Compound & Space group & Case & Functional & Result \\
\hline
TlNbO3 & R-3 & - & r2SCAN+U+rVV10 & calculated density 6.73 g/cm^3; formation energy with respect to competing phases 22 meV/atom \\
SrPd2Pb2 & C2/m & - & r²SCAN & calculated density 9.25 g/cm^3; crystal binding energy relative to isolated atoms 3.69 eV atom⁻¹; DOS at the Fermi level 0.41 per eV per atom \\
monoclinic RbMnO(TeO$_{3}$) & C2/m & - & r2SCAN+U & calculated density 4.59 g/cm^3 \\
monoclinic Na$_{3}$Au$_{7}$Ga$_{5}$ & C2 & NSP calculation & r²SCAN & calculated density 9.89 g/cm^3; crystal binding energy relative to isolated atoms 3.07 eV atom⁻¹; DOS at the Fermi level 0.262 per eV per atom \\
tetragonal SrAuO$_{2}$ & P4/mmm & - & r2SCAN+rVV10 & calculated density 8.84 g/cm^3; formation energy with respect to competing phases 154 meV/atom; crystal binding energy relative to isolated atoms 4.50 eV atom⁻¹; DOS at the Fermi level 0.11 per eV per atom \\
trigonal YbMg$_{2}$Sb$_{2}$ & P$\bar{3}$m1 & - & r2SCAN+rVV10 & calculated density 5.62 g/cm^3; formation energy with respect to competing phases -91 meV/atom; crystal binding energy relative to isolated atoms 3.14 eV atom⁻¹ \\
trigonal TaGaN$_{2}$ & P3m1 & - & PBEsol & calculated density 9.426 g/cm^3; ⟨d$_{NN}$⟩ 1.980 Å; unit-cell edge length a 3.153 Å; cell parameter along the c axis 5.702 Å; ⟨d⟩ from the Ga site to its 4 NNs 1.945 Å \\
hexagonal Li$_{2}$Gd$_{2}$InSn & P$\bar{6}$m2 & - & r²SCAN & calculated density 6.43 g/cm^3; formation energy with respect to competing phases 36 meV/atom; crystal binding energy relative to isolated atoms 3.36 eV atom⁻¹; DOS at the Fermi level 0.43 per eV per atom \\
Sc2NiSi6 & I4/mmm & - & r²SCAN & calculated density 3.74 g/cm^3; formation energy with respect to competing phases 308 meV/atom; crystal binding energy relative to isolated atoms 4.76 eV atom⁻¹; DOS at the Fermi level 0.44 per eV per atom \\
cubic Ca$_{2}$PtAu & Fm$\bar{3}$m & - & r²SCAN & calculated density 8.86 g/cm^3; crystal binding energy relative to isolated atoms 4.21 eV atom⁻¹; DOS at the Fermi level 0.51 per eV per atom \\
LiScAs2O7 & C2 & - & r²SCAN & calculated density 3.80 g/cm^3; formation energy with respect to competing phases 0 meV/atom; crystal binding energy relative to isolated atoms 4.97 eV atom⁻¹ \\
hexagonal BaAuBi & P6$_{3}$/mmc & - & r²SCAN & calculated density 9.10 g/cm^3; formation energy with respect to competing phases -95 meV/atom; crystal binding energy relative to isolated atoms 3.51 eV atom⁻¹; DOS at the Fermi level 0.04 per eV per atom \\